Simulation summary

* Rb₂TmTe₃O₁₂ (R-3m): r2SCAN (remark: 4f levels left out) net moment without 4f moments 1 μB per formula unit, magnetisation without 4f moments 0.041 T, spin polarisation at Fermi level percent without 4f moments -96
* NdCu3Ru4O12 (Im-3): r²SCAN+U (remark: 4f levels left out) net moment without 4f moments 8 μB per formula unit, magnetisation without 4f moments 0.45 T, spin polarisation at Fermi level percent without 4f moments -100